Computed values

Compound  Symmetry  Case  Functional  Remark  ΔH_f [eV per atom]  expt.
Sc2HfN3  P-3m1  -  DFT (PBEsol)  -  -2.08  -
IrS2  P-1  -  r2SCAN+rVV10  -  -0.42  IrS2 (Pnma): formation enthalpy = -33 kcal/mol (298 K)
Al4Pt2TiW  Pmm2  -  rMS-RPBEl  doubtful: it includes the strain energy of another functional's geometry  -0.50  -
RhTe5Y6  C2/m  -  r2SCAN+rVV10  -  -1.49  -
CsHg2Li2RbS4  Cmm2  -  vdW-DF3-opt2  -  -1.00  -
Ag3PO4  I-42m  -  MS2  -  -1.06  Ag3PO4 (cubic, P-43n): formation enthalpy = -990 kJ/mol (298 K)
K3Se2TaTe2  Fmm2  -  r2SCAN+rVV10  -  -1.12  -
La2Sb4Zn  P-4m2  -  PET-MAD-S 1.6 (machine-learned potential)  -  -0.95  -
Co2NiSi5V  P3m1  -  SevenNet-0 (machine-learned potential)  -  -0.45  -
AsRhV6  Pm-3  -  r2SCAN meta-GGA  -  -0.39  -
Ir2MgSc4  R-3m  -  r2SCAN meta-GGA  -  -0.70  -
AgIn2Sn  P4/mmm  -  r2SCAN meta-GGA  -  0.07  -
Ga2MgZn10  Fmmm  -  r2SCAN meta-GGA  -  0.05  -
IrNaS2  P-3m1  -  TM  -  -0.75  -
CoNiTa4  Cmme  -  PET-OMat-S (machine-learned potential)  -  -0.24  -
AsAuKNaO4  I-4  -  DFT-LDA  -  -1.39  -
CaTi2O4-type Cr2MgO4  -  -  PBE0  -  -2.45  Cr2MgO4 (Fd-3m): formation enthalpy = -1771.1 kJ/mol, or -2.6223 eV/atom (298 K)
Hf3ZrCN3  Immm  -  RPA@r2SCAN  -  -1.65  -
BaNiSn2  R-3m  -  HSE06 hybrid DFT  -  -0.52  -
Cu2O4Si  I41/amd  -  r2SCAN meta-GGA  -  -1.66  -
Cl6Cs2Pu  Fm-3m  -  r2SCAN+U  -  -2.25  Cl6Cs2Pu (P-3m1): formation enthalpy = -466.9 kcal/mol (298 K, solution calorimetry)
Ba2Ca2OSb2  I4/mmm  -  DFT-LDA  doubtful: it includes the strain energy of another functional's geometry  -1.77  -
CaO12Zn7  Im-3  -  r2SCAN meta-GGA  doubtful: it includes the strain energy of another functional's geometry  -1.13  -
BaCrS3  Cm  -  r2SCAN meta-GGA  -  -1.45  -
C14H15Cl2HgN3  P-1  -  r2SCAN+rVV10  -  -0.10  -
GeTaW  P4/nmm  -  vdW-DF2  doubtful: it includes the strain energy of another functional's geometry  0.28  -
GeMg4Rh2Sn  P-6m2  -  r2SCAN meta-GGA  -  -0.47  -
Al5Si6Y4  Cmc21  -  r2SCAN meta-GGA  -  -0.46  -
BErNi4  P6/mmm  -  r2SCAN meta-GGA  -  -0.50  -
PuS3Y  Pnma  -  r2SCAN meta-GGA  -  -2.29  -
Be17Zr2  R-3m  -  r2SCAN meta-GGA  -  -0.26  -
FO4PSn2  P21  spin polarization neglected  r2SCAN+rVV10  -  -2.10  -